First-principles data

According to r²SCAN, Ca2HfTiN4 in P2/m has an energy above the ground-state hull of 37 meV per atom, a cohesion energy of 5.99 eV atom⁻¹, a mass per unit volume of 6.13 g/cc and a formation energy with SOC of -1.692 eV atom⁻¹.
According to r²SCAN, Al6P2AsSb3 in P3m1 (+3% biaxial strain in the (11-20) plane) has a lattice parameter along the a axis of 4.207 Å, a c-axis lattice parameter of 21.09 Å, a mass per unit volume of 3.491 g/cc, an avg. NN distance r_NN of 2.524 Å, a shortest As–X distance (X in the first shell) of 2.524 Å and a maximum first-shell bond length around arsenic of 2.565 Å.
At the r2SCAN+U level, Na3CoGa3O8 in R-3m shows an energy above the ground-state hull of 17 meV per atom and a mass per unit volume of 4.83 g/cc.
According to r2SCAN + SOC, K2OsCl4F2 in I4/mmm (remark: may be wrong, to judge by measurements) has an anisotropy constant K of -53.2 MJ/m³ and a magnetocrystalline anisotropy (MCA) of -67 meV per magnetic atom.
According to WC, anti-ThCr2Si2-type Gd2BiO2 has a DOS near E_F (about ±0.2 eV) of 0.140 states/eV per atom, an electron spin polarization in an energy window around E_F of -10.61 % and a maximum local spin moment of 6.872 μ_B.
At the r²SCAN level, BaTi2P2O in P4/mmm shows a number of 2p electrons per oxygen atom in filled states of 4.9 and an O 2p-band center vs. E_F (occupied states) of -6.57 eV.
At the PBEsol level, the (100) surface of CaPtZnAl2 in I4mm (8.2 Å film) shows a work function φ of 3.94 eV.
At the r²SCAN level, Ba3Rh2O7 in I4/mmm shows an average QTAIM charge of Ba of 1.57 e, an average QTAIM charge of Rh of 1.59 e and an average QTAIM charge of O of -1.13 e.
According to r2SCAN+rVV10 with HSE06 band edges, O substituting for P in AgP15 in P-1 (site 2i at 0.37 0.55 0.63, in the growth that favours it most) has a formation energy at the VBM for charge state +1 of 0.54 eV, a formation energy at the VBM for charge state 0 of 1.77 eV and a formation energy at the VBM for charge state -1 of 2.73 eV.
At the r2SCAN+rVV10 with HSE06 band edges level, a Se-on-Ge antisite in cristobalite-like germanium(IV) selenide in I-42d (in the growth that favours it most) shows a defect formation enthalpy with the Fermi energy at midgap of 1.49 eV.
According to revPBE, orthorhombic copper metagermanate in Pmma (remark: it relaxed far from the starting structure; in its own antiferromagnetic order) has a net magnetic moment μ of 0.00 μB/atom.
At the HSE06 level, MnSnGeO6 in P42nm shows a high-frequency dielectric constant of 5.26, an index of refraction (n) of 2.29, a refractive index anisotropy (Δn) of 0.159, a below-gap reflectance of 0.154 and an electronic polarizability α_e of 12.9 Å³ per formula unit.
According to r2SCAN+U, MgTi8O16 in P1 has a first-neighbor distance r(Ti–O) of 1.84 Å and a first-neighbor distance r(Mg–O) of 1.92 Å.
At the r2SCAN with HSE06's shift level, amorphous SiAlOxNy (Si:Al = 75:25, O:N = 51:49) (remark: a learned potential made the glass) shows a computed Tauc-plot optical bandgap of 5.207 eV and a real part of the refractive index at 633 nm of 1.793.
At the r²SCAN level, calcium disulfate in P-1 shows an elastic shear modulus of 10.5 GPa, a Young's modulus E of 27.1 GPa, a Poisson's ratio ν of 0.29, a mass per unit volume of 2.13 g/cc, a K of 14.9 GPa and a universal anisotropy of 5.9.
At the r²SCAN level, Li4Ca3Mn2N6 in C2/m shows an average QTAIM charge of Li of 0.86 e, an average QTAIM charge of Ca of 1.44 e, an average QTAIM charge of Mn of 1.31 e and an average QTAIM charge of N of -1.73 e.
At the r2SCAN+U level, Fr2KMn2F7 in I4/mmm shows a principal component of the electric field gradient at the francium site of 7.80 ×10²¹ V/m², a η_Q(Fr) of 0.00, a principal component of the electric field gradient at the potassium site of 0.038 ×10²¹ V/m², a η_Q(K) of 0.05, an abs(C_Q) for K of 0.056 MHz and a highest-frequency K NQR line of 0.028 MHz.
At the r²SCAN level, sodium octafluorotantalate in C2/c shows a DOS effective mass m_d* of the conduction band of 11 mₑ, a N_C (300 K) of 9.1e+20 cm^-3, an energy of the next conduction band above the lowest one of 0.00 eV, an effective mass of a hole (m*_h) of 22 mₑ, a hole density-of-states effective mass of 17 mₑ and an effective valence band density of states (300 K) of 1.8e+21 cm^-3.
According to HSE06, Se substituting for P in tetragonal zinc diphosphide (site 8b at 0.01 0.02 0.37) has a (+/0) donor level above the valence band of 1.69 eV, a (+/0) donor level below the conduction band of 0.46 eV, a (0/-) acceptor level above the valence band of 1.74 eV and a (0/-) acceptor level below the conduction band of 0.41 eV.
At the HSE06 + SOC level, n-type carriers in laitakarite (Bi4Se3) shows a 600 K Seebeck coefficient when doped to 1e+18 carriers per cubic centimeter of -70 uV/K, a 600 K Seebeck coefficient when doped to 1e+19 carriers per cubic centimeter of -71 uV/K, a 600 K Seebeck coefficient when doped to 1e+20 carriers per cubic centimeter of -74 uV/K and a 600 K Seebeck coefficient when doped to 1e+21 carriers per cubic centimeter of -47 uV/K.
According to r2SCAN+SOC, a neutral As-on-Ga antisite (next to 1 As and 3 Sb) in In3Ga3AsSb5 in Cm (36-atom cell) has a DOS near E_F (about ±0.4 eV) of 0.097 states/eV per atom.
According to r2SCAN with HSE06 band edges, P on Si's site in Cu2MgSiSe4 in Pmn21 has a zero-phonon line for hole capture in charge state 0 of 1.07 eV, a d_FC (hole capture, initial charge state 0) of 0.24 eV, a mean energy of the phonons coupled to hole capture by a centre of charge 0 of 22 meV, a lower-bound estimate of the Huang–Rhys parameter S for hole trapping in charge state 0 of 10.6, a classical activation barrier to radiationless hole capture at a centre of charge 0 of 0.73 eV and a peak photon energy emitted if hole capture by the 0 charge state is radiative of 0.83 eV.
At the HSE06 level, La2ScRhZn2 in I4/mmm shows a DOS near E_F (about ±0.4 eV) of 0.703 states/eV per atom and a largest normal-mode wavenumber at the simulation cell's Brillouin-zone center of 185.3 cm⁻¹.
At the r2SCAN+rVV10 level, Fm-3m LiCl(100) on Pna21 MgSiN2(010) shows a separation work of 1.19 J/m^2, a shortest interatomic distance across the interface of 1.96 Å and an interface dipole barrier of -0.147 eV.
At the r2SCAN+rVV10 with HSE06 band edges level, P63/mmc Ti2AlN (0001) on a F-43m BeSe (110) substrate (remark: this method failed a lab check: a barrier's change between two metals on one substrate) shows an n-type Schottky barrier height of 0.881 eV and a p-type Schottky barrier height of 2.45 eV.
At the PBEsol level, In2SSeTe in Cm (remark: without LO-TO splitting) shows a highest optical phonon frequency at Γ of 282 cm⁻¹.
According to HSE06, MgMnF4 in Cmmm has a maximum absolute local magnetic moment on Mn (atomic-sphere integration) of 4.28 μ_B.
According to r2SCAN with HSE06 band edges, Cl substituting for O in Ca4P6O19 in P-1 (site 2i at 0.18 0.97 0.44, in the growth that favours it most) has a defect formation enthalpy with the Fermi energy at midgap of 1.89 eV.
According to r²SCAN, Ti3Mo2Cu in P4/mmm has a cell volume per atom of 15.3 Å³ per atom.
At the r²SCAN level, BaZn2GaSn in I4mm shows a plasma energy ħω_p of 4.54 eV, a root-mean-square Fermi velocity of 7.50 ×10⁵ m/s, a λ × ρ_0 of 19.1 ×10⁻¹⁶ Ω m², a minimum plasma energy ħω_p of 3.95 eV, a largest principal plasma frequency of 4.80 eV and a ρ_0λ along the best axis of 18.1 ×10⁻¹⁶ Ω m².
According to r²SCAN, ZnThF6 in R-3m has a net magnetic moment μ of 0.00 μB/atom.
At the r²SCAN level, Zr2AuN in Cmcm shows a CIE L* of 79, a CIELAB red-green coordinate a* of -2, a CIELAB b* (+ yellow, − blue) of 10 and a metric chroma C*_ab of 10.